At the r²SCAN level, SrYPd2 in P4/mmm shows a field gradient Vzz (Pd) of -2.36 ×10²¹ V/m², a field gradient's asymmetry (Pd) of 0.00, a quadrupole coupling size (Pd) of 37.6 MHz and a highest NQR line (Pd) of 11.3 MHz.

At the r²SCAN level, MgRhGa2 in Cmcm shows a field gradient Vzz (Mg) of -2.14 ×10²¹ V/m², a field gradient's asymmetry (Mg) of 0.51, a quadrupole coupling size (Mg) of 10.3 MHz, a highest NQR line (Mg) of 2.96 MHz, a field gradient Vzz (Rh) of 5.30 ×10²¹ V/m² and a field gradient's asymmetry (Rh) of 0.78.

At the r²SCAN level, BaSiF in R-3m shows a field gradient Vzz (F) of -0.009 ×10²¹ V/m² and a field gradient's asymmetry (F) of 0.00.

At the r²SCAN level, Ca6Co(CN2)2N3 in P2_12_12 shows a field gradient Vzz (Co) of -1.60 ×10²¹ V/m², a field gradient's asymmetry (Co) of 0.79, a quadrupole coupling size (Co) of 16.2 MHz, a highest NQR line (Co) of 3.24 MHz, a field gradient Vzz (C) of -3.87 ×10²¹ V/m² and a field gradient's asymmetry (C) of 0.07.

According to r²SCAN, Fe4ZnGaC2 in P-6m2 has a field gradient Vzz (Zn) of -4.50 ×10²¹ V/m², a field gradient's asymmetry (Zn) of 0.00, a quadrupole coupling size (Zn) of 13.3 MHz, a highest NQR line (Zn) of 3.98 MHz, a field gradient Vzz (Ga) of -10.2 ×10²¹ V/m² and a field gradient's asymmetry (Ga) of 0.00.

At the r²SCAN+rVV10 level, YSBr in Pmmn shows a field gradient Vzz (Br) of -8.34 ×10²¹ V/m², a field gradient's asymmetry (Br) of 0.34, a quadrupole coupling size (Br) of 62.2 MHz and a highest NQR line (Br) of 31.7 MHz.

According to r²SCAN+rVV10, Rb3USb3Se8 in R-3m has a field gradient Vzz (Rb) of -4.93 ×10²¹ V/m², a field gradient's asymmetry (Rb) of 0.46, a quadrupole coupling size (Rb) of 15.9 MHz, a highest NQR line (Rb) of 8.24 MHz, a field gradient Vzz (Sb) of 3.72 ×10²¹ V/m² and a field gradient's asymmetry (Sb) of 0.83.

At the r²SCAN level, Sr3In2 in C2/c shows a field gradient Vzz (In) of 6.27 ×10²¹ V/m², a field gradient's asymmetry (In) of 0.75, a quadrupole coupling size (In) of 117 MHz and a highest NQR line (In) of 18.6 MHz.

At the r²SCAN+rVV10 level, K3Rh2Cl9 in P6_3/mmc shows a field gradient Vzz (Rh) of -0.79 ×10²¹ V/m² and a field gradient's asymmetry (Rh) of 0.00.

At the r²SCAN level, Sc5Ag2 in Ibam shows a field gradient Vzz (Ag) of 9.27 ×10²¹ V/m² and a field gradient's asymmetry (Ag) of 0.39.

At the r²SCAN level, WRh2Pd4 in C2/m shows a field gradient Vzz (W) of 7.31 ×10²¹ V/m², a field gradient's asymmetry (W) of 0.32, a field gradient Vzz (Rh) of -2.33 ×10²¹ V/m² and a field gradient's asymmetry (Rh) of 0.37.

At the r²SCAN+rVV10 level, Tl3AgPu2Se6 in C2/m shows a field gradient Vzz (Ag) of 1.95 ×10²¹ V/m² and a field gradient's asymmetry (Ag) of 0.71.

At the r²SCAN level, VFeNi2 in P4/mmm shows a field gradient Vzz (Ni) of -1.32 ×10²¹ V/m², a field gradient's asymmetry (Ni) of 0.32, a quadrupole coupling size (Ni) of 5.19 MHz and a highest NQR line (Ni) of 2.64 MHz.

According to r²SCAN, YIrAs in P-62m has a field gradient Vzz (Y) of 3.31 ×10²¹ V/m² and a field gradient's asymmetry (Y) of 0.22.

According to r²SCAN+rVV10, (H3O)SO3F in Pnma has a field gradient Vzz (S) of 8.93 ×10²¹ V/m², a field gradient's asymmetry (S) of 0.03, a quadrupole coupling size (S) of 15.0 MHz, a highest NQR line (S) of 7.49 MHz, a field gradient Vzz (F) of 24.0 ×10²¹ V/m² and a field gradient's asymmetry (F) of 0.01.

According to r²SCAN, Cs2ZnH4 in Pnma has a field gradient Vzz (Zn) of 0.64 ×10²¹ V/m², a field gradient's asymmetry (Zn) of 0.55, a quadrupole coupling size (Zn) of 1.88 MHz and a highest NQR line (Zn) of 0.535 MHz.

According to r²SCAN, AgSbS2 in P2/c has a field gradient Vzz (Ag) of 2.96 ×10²¹ V/m², a field gradient's asymmetry (Ag) of 0.29, a field gradient Vzz (Sb) of -22.4 ×10²¹ V/m², a field gradient's asymmetry (Sb) of 0.63, a quadrupole coupling size (Sb) of 294 MHz and a highest NQR line (Sb) of 82.6 MHz.

At the r²SCAN level, ScZrRuGa in P4mm shows a field gradient Vzz (Sc) of -0.18 ×10²¹ V/m², a field gradient's asymmetry (Sc) of 0.00, a quadrupole coupling size (Sc) of 0.937 MHz, a highest NQR line (Sc) of 0.201 MHz, a field gradient Vzz (Zr) of 0.49 ×10²¹ V/m² and a field gradient's asymmetry (Zr) of 0.00.

According to r²SCAN+rVV10, CaLa2Te3 in Immm has a field gradient Vzz (Ca) of 0.46 ×10²¹ V/m², a field gradient's asymmetry (Ca) of 0.30, a quadrupole coupling size (Ca) of 0.456 MHz, a highest NQR line (Ca) of 0.097 MHz, a field gradient Vzz (La) of 0.68 ×10²¹ V/m² and a field gradient's asymmetry (La) of 0.70.

At the r²SCAN+rVV10 level, C15H14InNOS in P-1 shows a field gradient Vzz (N) of -5.35 ×10²¹ V/m², a field gradient's asymmetry (N) of 0.59, a quadrupole coupling size (N) of 2.64 MHz, a highest NQR line (N) of 2.37 MHz, a field gradient Vzz (In) of -41.6 ×10²¹ V/m² and a field gradient's asymmetry (In) of 0.33.

At the r²SCAN level, Y2Cu2Si in C2/c shows a field gradient Vzz (Si) of -0.49 ×10²¹ V/m².

According to r²SCAN, Rh3Zn2In2 in C2/m has a field gradient Vzz (Zn) of -5.06 ×10²¹ V/m², a field gradient's asymmetry (Zn) of 0.67, a quadrupole coupling size (Zn) of 14.9 MHz, a highest NQR line (Zn) of 4.17 MHz, a field gradient Vzz (In) of 10.6 ×10²¹ V/m² and a field gradient's asymmetry (In) of 0.29.

At the r²SCAN level, MgRh3In3 in R-3m shows a field gradient Vzz (In) of 15.8 ×10²¹ V/m², a field gradient's asymmetry (In) of 0.27, a quadrupole coupling size (In) of 294 MHz and a highest NQR line (In) of 48.8 MHz.

According to r²SCAN+U+rVV10, VF3·3H2O in R3m has a field gradient Vzz (V) of 8.63 ×10²¹ V/m², a field gradient's asymmetry (V) of 0.00, a quadrupole coupling size (V) of 10.8 MHz, a highest NQR line (V) of 2.32 MHz, a field gradient Vzz (O) of -13.6 ×10²¹ V/m² and a field gradient's asymmetry (O) of 0.61.